{"formula": "Ba2Ca6Ir", "sg": "Fm-3m", "xc": "r²SCAN", "magnetisation μ0M [T]": 0.036, "spin polarization at the Fermi level [%]": -17}
{"formula": "Sr2ZnAl", "sg": "P21/m", "xc": "r²SCAN", "magnetisation μ0M [T]": 0.037, "spin polarization at the Fermi level [%]": 22}
{"formula": "Li2Ba2PtO6", "sg": "R-3m", "xc": "r²SCAN", "magnetisation μ0M [T]": 0.16, "spin polarization at the Fermi level [%]": -100}
{"formula": "EuAgTiO4", "sg": "Pbcm", "xc": "r²SCAN", "magnetisation μ0M [T]": 0.78, "spin polarization at the Fermi level [%]": 100}
{"formula": "Ba4Nb3VO12", "sg": "Im-3m", "xc": "r2SCAN+U", "magnetisation μ0M [T]": 0.085, "spin polarization at the Fermi level [%]": -100}
{"formula": "La2CdRhO6", "sg": "P21/c", "xc": "r²SCAN", "magnetisation μ0M [T]": 0.086}
{"formula": "Ba2AlOsO6", "sg": "Fm-3m", "xc": "r²SCAN", "magnetisation μ0M [T]": 0.00, "energy of the lowest non-ferromagnetic order relative to the ferromagnetic state [meV per magnetic atom]": -69.2}
{"formula": "V2Ni9As", "sg": "P4/mmm", "xc": "r²SCAN", "magnetisation μ0M [T]": 0.16, "spin polarization at the Fermi level [%]": 42}
{"formula": "Ba5Mn3O12F", "sg": "P63/m", "xc": "r2SCAN+U", "magnetisation μ0M [T]": 0.064}
{"formula": "Ba5In2As", "sg": "I4/mcm", "xc": "r²SCAN", "magnetisation μ0M [T]": 0.012, "spin polarization at the Fermi level [%]": 51}
{"formula": "Ca2RuNbO6", "sg": "P21/m", "xc": "r²SCAN", "magnetisation μ0M [T]": 0.099, "spin polarization at the Fermi level [%]": -100}
{"formula": "NiTi2S4", "sg": "C2/m", "xc": "r²SCAN", "magnetisation μ0M [T]": 0.018, "spin polarization at the Fermi level [%]": -55}
{"formula": "Sr3Ru2O7", "sg": "Ccce", "xc": "r²SCAN", "magnetisation μ0M [T]": 0.30, "spin polarization at the Fermi level [%]": -100}
{"formula": "Tl3InNp2Se6", "sg": "C2/m", "xc": "r2SCAN+rVV10", "magnetisation μ0M [T]": 0.27, "spin polarization at the Fermi level [%]": 100}
{"formula": "Ba2MgMo4O10(SeO3)4", "sg": "P1", "xc": "r2SCAN+U", "magnetisation μ0M [T]": 0.046}
{"formula": "Zr2Co2Ge2C", "sg": "C2/m", "xc": "r²SCAN", "magnetisation μ0M [T]": 0.24, "spin polarization at the Fermi level [%]": 7}
{"formula": "HfMn4Al8", "sg": "I4/mmm", "xc": "r²SCAN", "magnetisation μ0M [T]": 0.58, "spin polarization at the Fermi level [%]": -43}
{"formula": "MoNi9Sn2", "sg": "P4/mmm", "xc": "r²SCAN", "magnetisation μ0M [T]": 0.063, "spin polarization at the Fermi level [%]": 35}
{"formula": "C13H15CuN3O6S", "sg": "P-1", "xc": "r2SCAN+rVV10", "magnetisation μ0M [T]": 0.033}
{"formula": "Sc2Rh4Pd2B", "sg": "I4/mmm", "xc": "r²SCAN", "magnetisation μ0M [T]": 0.10, "spin polarization at the Fermi level [%]": 0.0}
{"formula": "CaV2O(PO4)2", "sg": "Pnma", "xc": "r2SCAN+U", "magnetisation μ0M [T]": 0.28}
{"formula": "Y2Fe3CoSi4", "sg": "P-4m2", "xc": "r²SCAN", "magnetisation μ0M [T]": 0.35, "spin polarization at the Fermi level [%]": -4}
{"formula": "Sr3GeN", "sg": "Pm-3m", "xc": "r2SCAN+rVV10", "magnetisation μ0M [T]": 0.049, "spin polarization at the Fermi level [%]": -53}
{"formula": "Cr2Ti3V(PO4)6", "sg": "P1", "xc": "r2SCAN+U", "magnetisation μ0M [T]": 0.13}
{"formula": "TlMnSe2", "sg": "R-3m", "xc": "r²SCAN", "magnetisation μ0M [T]": 0.49, "spin polarization at the Fermi level [%]": 87}
{"formula": "CeSn3", "sg": "Pm-3m", "xc": "r²SCAN", "magnetisation μ0M [T]": 0.11, "spin polarization at the Fermi level [%]": 10}
{"formula": "Ti2Mn2Fe2GeSi", "sg": "P-4m2", "xc": "r²SCAN", "magnetisation μ0M [T]": 1.01, "spin polarization at the Fermi level [%]": -25}
{"formula": "Fe2NiRh5", "sg": "I4/mmm", "xc": "r²SCAN", "magnetisation μ0M [T]": 1.05, "spin polarization at the Fermi level [%]": -10}
{"formula": "Ba2ZnAl5", "sg": "Cmcm", "xc": "r²SCAN", "magnetisation μ0M [T]": 0.025, "spin polarization at the Fermi level [%]": 1}
{"formula": "Ra2CuCl6", "sg": "P21/c", "xc": "r2SCAN+rVV10", "magnetisation μ0M [T]": 0.045}
{"formula": "Ca8InAl2", "sg": "Immm", "xc": "r²SCAN", "magnetisation μ0M [T]": 0.012, "spin polarization at the Fermi level [%]": 32}